r²SCAN gives CsS3 (space group P-1) a unit cell volume of 509.1 Å³ and a number of formula units Z of 4.
r2SCAN+U predicts that monoclinic Sr<sub>3</sub>Ti<sub>2</sub>TcO<sub>9</sub> (space group C2/c) has a unit cell volume (Z = 4) of 726.0 Å³ and a volume per atom of 12.10 Å³.